First-principles data

Crystal, Space group, Method, Magnetic moment [μB/formula unit]
Ca4GdO(BO3)3, Cm, GGA-PBE, 0.00